Computed values

[r2SCAN+rVV10, for the best-conducting or the mean polarisation] Sn4S5 (space group I4/m): lowest plasmon energy (best-conducting or mean polarization) = 1.26 eV
[r2SCAN, for the best-conducting or the mean polarisation] Y5In2O2 (space group Imma), wavelength: 633, thickness: 10 (remark: above a zero of ε1 at 0.51 eV that is too damped to count): lowest plasmon energy (best-conducting or mean polarization) = 8.97 eV
[r2SCAN+rVV10, for the best-conducting or the mean polarisation] Sc3Sb2Se (space group Immm) (remark: above a zero of ε1 at 0.95 eV that is too damped to count): lowest plasmon energy (best-conducting or mean polarization) = 16.71 eV
[r2SCAN, for the best-conducting or the mean polarisation] Sr2TaO4 (space group I4/mmm): lowest plasmon energy (best-conducting or mean polarization) = 2.13 eV
[r2SCAN, for the best-conducting or the mean polarisation] MnHg2In4Sn2 (space group C2/m): lowest plasmon energy (best-conducting or mean polarization) = 11.52 eV
[r2SCAN, for the best-conducting or the mean polarisation] NbCuGe (space group P4/nmm) (remark: above a zero of ε1 at 0.31 eV that is too damped to count): lowest plasmon energy (best-conducting or mean polarization) = 19.49 eV
[r2SCAN, for the best-conducting or the mean polarisation] Ca3Sc4O8 (space group P4_332): lowest plasmon energy (best-conducting or mean polarization) = 1.97 eV
[r2SCAN, for the best-conducting or the mean polarisation] La7Ir5 (space group C2/m) (remark: above a zero of ε1 at 1.55 eV that is too damped to count): lowest plasmon energy (best-conducting or mean polarization) = 11.40 eV
[r2SCAN, for the best-conducting or the mean polarisation] half-Heusler MgPtSb (space group F-43m): lowest plasmon energy (best-conducting or mean polarization) = 2.15 eV
[r2SCAN+rVV10, for the best-conducting or the mean polarisation] CaY3Te4 (space group Pm-3m): lowest plasmon energy (best-conducting or mean polarization) = 2.03 eV
[r2SCAN, for the best-conducting or the mean polarisation] PtSbTe (space group P2_13) (remark: above a zero of ε1 at 1.33 eV that is too damped to count): lowest plasmon energy (best-conducting or mean polarization) = 17.94 eV
[r2SCAN, for the best-conducting or the mean polarisation] TiAsTe (space group Immm) (remark: above a zero of ε1 at 0.21 eV that is too damped to count): lowest plasmon energy (best-conducting or mean polarization) = 19.31 eV